| formula | space group | method | result |
|---|---|---|---|
| rhombohedral NaMoSO | No. 160 | GGA-PBEsol | volume of the conventional unit cell (hexagonal axes, Z = 3) 160.6 Å³ |
| orthorhombic Ba2MgS3 | No. 71 | SOGGA11 | unit-cell volume 331.2 Å³; number of atoms in the cell 12; volume per atom 27.60 Å³ |
| monoclinic Ti4AlBi | No. 12 | HISS | conventional cell volume 210.6 Å³; number of formula units Z 2 |
| monoclinic Co3GaAl2Zn | No. 12 | PET-OMat-S (machine-learned potential) | cell volume V 183.5 Å³; number of atoms in the cell 14 |
| monoclinic ordered Bi2Se0.5S2.5 | No. 11 | GGA-PBEsol | volume of the unit cell (20 atoms) 495.2 Å³ |
| orthorhombic CuCd2GaSe4 | No. 31 | r²SCAN | cell volume 401.9 Å³; number of atoms in the cell 16; volume per atom 25.12 Å³ |
| Rb2SrCaP2 | P-4m2 | BEEF-vdW | unit-cell volume 216.3 Å³; number of formula units Z 1; volume per atom 36.06 Å³ |
| tetragonal YCuTl5 | No. 123 | GGA-PBEsol | volume of the unit cell (7 atoms) 170.8 Å³; volume per atom 24.40 Å³ |
| Ga2AlInSe6 | Cm | r2SCAN+D3(BJ) | cell volume 483.1 Å³; number of atoms in the cell 20 |
| monoclinic HfWO5 | No. 6 | SevenNet-0 (machine-learned potential) | cell volume V (Z = 1) 100.3 Å³; volume per atom 14.33 Å³ |
| TaRu2Al | P4/mmm | PET-OMAD-S (machine-learned potential) | volume of the unit cell (4 atoms) 57.36 Å³ |
| tetragonal LiUCoIr5 | No. 123 | GGA-PBE | unit cell volume (8 atoms) 116.7 Å³; volume per atom 14.59 Å³ |
| hexagonal Ta2RuFe3 | No. 194 | GGA-PBEsol | unit-cell volume 155.7 Å³; number of formula units Z 2 |
| C15 TaV2 | Fd-3m | HSE | conventional cell volume 354.0 Å³; number of formula units Z 8; volume per atom 14.75 Å³ |
| hexagonal RaAuAs | No. 187 | r2SCAN+rVV10 | volume of the conventional unit cell (3 atoms) 85.89 Å³; volume per atom 28.63 Å³ |
| La2FeAlO6 | R-3 | r2SCAN+U | volume of the unit cell (hexagonal axes, 30 atoms) 347.1 Å³ |
| tetragonal ZrP2Se6 | No. 84 | r²SCAN | unit-cell volume (Z = 2) 505.4 Å³ |
| trigonal Zr4Pt2C3 | No. 164 | r²SCAN | volume of the conventional unit cell 134.8 Å³; number of formula units Z 1 |
| trigonal Y2PtP2S | No. 147 | r2SCAN+rVV10 | conventional cell volume 1434 Å³; number of formula units Z 12 |
| NbSiBr7Cl | C2/m | r2SCAN+D4 | unit cell volume 1392 Å³; number of formula units Z 4 |
| Li2NiCuO4 | I-4m2 | GGA-PBEsol | conventional cell volume 131.4 Å³; number of formula units Z 2 |
| rhombohedral gallium(II) sulfide | No. 166 | rev-vdW-DF2 | unit cell volume (hexagonal axes) 261.7 Å³; number of atoms in the cell 12 |
| monoclinic Sc4N3S | No. 12 | r²SCAN | volume of the unit cell (16 atoms) 205.6 Å³; volume per atom 12.85 Å³ |
| tetragonal Nb3IrNi2 | No. 123 | vdW-DF2 | cell volume (6 atoms) 96.13 Å³ |
| orthorhombic ThReB4 | No. 65 | GGA-PBEsol | unit cell volume (Z = 4) 262.0 Å³; volume per atom 10.92 Å³ |
| rhombohedral GeSn8C | No. 160 | r²SCAN | unit cell volume (hexagonal axes, Z = 3) 905.1 Å³ |
| orthorhombic K3MoN3 | No. 63 | r²SCAN | conventional cell volume (Z = 4) 551.9 Å³ |
| tetragonal YUBi2 | No. 123 | DFT-LDA | cell volume V 117.8 Å³; number of atoms in the cell 4; volume per atom 29.45 Å³ |
| BeSnAsP | Cc | r²SCAN | unit cell volume 336.3 Å³; number of atoms in the cell 16; volume per atom 21.02 Å³ |
| hexagonal LiBaAs | No. 194 | GGA-PBEsol | unit cell volume (6 atoms) 158.1 Å³; volume per atom 26.35 Å³ |
| tetragonal YPdZnGa2 | No. 119 | MACE-MPA-0 (machine-learned potential) | conventional cell volume (Z = 2) 185.8 Å³; volume per atom 18.58 Å³ |
| ZnN | F-43m | HSE | unit cell volume (8 atoms) 94.45 Å³ |